Computed values

AuGaTe (space group P2$_1$/c); r2SCAN+rVV10 shifted to the HSE06 gap; refractive index at 589 nm (perpendicular to the ab plane) 3.97; refractive index at 589 nm (along b) 5.62; refractive index at 589 nm (along a) 5.90
C$_9$H$_9$ClO$_3$ (space group P2$_1$); r2SCAN+rVV10 shifted to the HSE06 gap; refractive index at 589 nm (along b) 1.58; refractive index at 589 nm (at 30° from a) 1.77; refractive index at 589 nm (at 45° from c) 1.86
GdYO$_2$(OH)$_2$ (space group Pm); r2SCAN shifted to the HSE06 gap; refractive index at 589 nm (perpendicular to the ab plane) 1.84; refractive index at 589 nm (along b) 1.89; refractive index at 589 nm (along a) 1.89
Pa6NpN12 (space group R-3); r2SCAN shifted to the HSE06 gap; refractive index at 589 nm (across c) 3.19; refractive index at 589 nm (along c) 3.10
CsInNpBr6 (space group P312); r2SCAN+rVV10 shifted to the HSE06 gap; refractive index at 589 nm (across c) 1.02; refractive index at 589 nm (along c) 1.86
CaBi$_2$O$_4$ (space group C2/m); r2SCAN+rVV10 shifted to the HSE06 gap; refractive index at 589 nm (perpendicular to the bc plane) 2.16; refractive index at 589 nm (along c) 2.29; refractive index at 589 nm (along b) 2.30
monoclinic gadolinium oxide; r2SCAN shifted to the HSE06 gap; refractive index at 589 nm (at 11° from a) 2.03; refractive index at 589 nm (at 21° from c) 2.06; refractive index at 589 nm (along b) 2.07; vs expt.: refractive index 2.04 (B-type, at 589 nm, only one index listed)
AgPbAsO$_4$ (space group P$\bar{1}$); r2SCAN shifted to the HSE06 gap; refractive index at 589 nm (at 43° from a) 2.09; refractive index at 589 nm (at 37° from b) 2.13; refractive index at 589 nm (at 40° from c) 2.16
manganese(III) oxide (Mn$_2$O$_3$) (space group P$\bar{1}$); r2SCAN+U shifted to the HSE06 gap; refractive index at 589 nm (at 44° from a) 2.50; refractive index at 589 nm (at 32° from c) 2.60; refractive index at 589 nm (at 46° from b) 2.65
TlLuMnSe$_3$ (space group Cmcm); r2SCAN+rVV10 shifted to the HSE06 gap; refractive index at 589 nm (along a) 2.98; refractive index at 589 nm (along b) 2.85; refractive index at 589 nm (along c) 3.01
Fr$_2$TlF$_3$ (space group Cmcm); r2SCAN shifted to the HSE06 gap; refractive index at 589 nm (along a) 1.76; refractive index at 589 nm (along b) 1.80; refractive index at 589 nm (along c) 1.82
C$_8$H$_{10}$N$_4$O$_5$ (space group P$\bar{1}$); r2SCAN+rVV10 shifted to the HSE06 gap; refractive index at 589 nm (at 42° from b) 1.56; refractive index at 589 nm (at 33° from a) 1.77; refractive index at 589 nm (nearly perpendicular to the ab plane) 1.89
Cs2CaCrBr6 (space group C2/m); r2SCAN+U+rVV10 shifted to the HSE06 gap; refractive index at 589 nm (at 36° from a) 1.77; refractive index at 589 nm (along b) 1.78; refractive index at 589 nm (at 34° from c) 1.79
Al$_2$SnO(BO$_3$)$_2$ (space group R32); r2SCAN shifted to the HSE06 gap; refractive index at 589 nm (across c) 1.76; refractive index at 589 nm (along c) 1.70
CaBi$_2$F$_8$ (space group C2/m); r2SCAN shifted to the HSE06 gap; refractive index at 589 nm (nearly perpendicular to the ab plane) 1.74; refractive index at 589 nm (at 7° from a) 1.77; refractive index at 589 nm (along b) 1.78
MgTiNi$_2$Bi$_2$ (space group I$\bar{4}$2d); r2SCAN shifted to the HSE06 gap; refractive index at 589 nm (across c) 4.28; refractive index at 589 nm (along c) 4.49
Cd4TeSe3 (space group R3m); r2SCAN+rVV10 shifted to the HSE06 gap; refractive index at 589 nm (across c) 2.77; refractive index at 589 nm (along c) 2.75
ordered NaAlSe$_{0.5}$S$_{1.5}$ (space group C2); r2SCAN shifted to the HSE06 gap; refractive index at 589 nm (at 9° from a) 2.06; refractive index at 589 nm (along b) 2.09; refractive index at 589 nm (nearly perpendicular to the ab plane) 2.11
C$_{19}$H$_{24}$N$_4$O$_3$ (space group P1); r2SCAN+rVV10 shifted to the HSE06 gap; refractive index at 589 nm (at 49° from b) 1.54; refractive index at 589 nm (at 41° from b) 1.80; refractive index at 589 nm (at 41° from a) 1.89
Rb4GeSiO6 (space group Cm); r2SCAN shifted to the HSE06 gap; refractive index at 589 nm (along b) 1.59; refractive index at 589 nm (nearly perpendicular to the ab plane) 1.63; refractive index at 589 nm (at 7° from a) 1.64
BaSrO2 (space group R-3m); r2SCAN shifted to the HSE06 gap; refractive index at 589 nm (across c) 1.92; refractive index at 589 nm (along c) 1.93
Li2CaHfF8 (space group I-4); r2SCAN shifted to the HSE06 gap; refractive index at 589 nm (across c) 1.49; refractive index at 589 nm (along c) 1.50
Ag2PbMgCl6 (space group R3); r2SCAN shifted to the HSE06 gap with spin–orbit coupling; refractive index at 589 nm (across c) 2.00; refractive index at 589 nm (along c) 1.97
PbGe$_2$Si$_5$ (space group Pmm2), at 4 GPa; r2SCAN (remark: doubtful: the k-mesh, or the interpolation on it, may be too coarse); refractive index at 589 nm 4.677